compound  symmetry  theory  surface energy [J/m²]  work function Φ [eV]
BiZr3  I-4  r²SCAN, for its lowest face  1.22  3.45